NiPdSi2 (space group P21/m), at 300 K by r2SCAN meta-GGA (remark: metallic, and in good metals electrons carry most of the heat; the lattice part leaves out scattering by electrons, so may be too high) -> electronic heat conductivity λe at 300 K by the Wiedemann–Franz–Lorenz law 47 W/m·K, lattice contribution to the thermal conductivity 6.1 W/m·K, isotopically pure κph 6.2 W/m·K, κL at 100 nm grain size 4.0 W/m·K, lattice contribution to the thermal diffusivity 2.2 mm²/s, isochoric heat capacity Cv 2.76 MJ/(m³ K), heat-capacity-weighted relative anharmonic linewidth (% of phonon frequency) 1.5
LaPtGaN (space group P4/nmm) by r2SCAN meta-GGA (remark: metallic, and in good metals electrons carry most of the heat) -> electronic heat conductivity λe at 300 K by the Wiedemann–Franz–Lorenz law 23 W/m·K, ratio of bulk modulus to shear modulus 2.41, longitudinal wave velocity 4.64 km/s, speed of sound (transverse waves) 2.40 km/s, average sound velocity 2.68 km/s, ΘD 307 K, κL,min 0.77 W/m·K
Mg6RhIn2 (space group P-62m) by r2SCAN meta-GGA (remark: metallic, and in good metals electrons carry most of the heat) -> PBEsol Wiedemann-Franz electronic thermal conductivity κel at 300 K 57 W/m·K, ratio of bulk modulus to shear modulus 1.73, longitudinal wave velocity 4.68 km/s, speed of sound (transverse waves) 2.67 km/s, average sound velocity 2.97 km/s, ΘD 322 K, κL,min 0.74 W/m·K
FeRh4Si2 (space group R-3m) by r2SCAN meta-GGA (remark: metallic, and in good metals electrons carry most of the heat) -> PBEsol Wiedemann-Franz electronic thermal conductivity κel at 300 K 73 W/m·K, ratio of bulk modulus to shear modulus 2.39, longitudinal wave velocity 6.23 km/s, speed of sound (transverse waves) 3.23 km/s, average sound velocity 3.61 km/s, ΘD 450 K, κL,min 1.2 W/m·K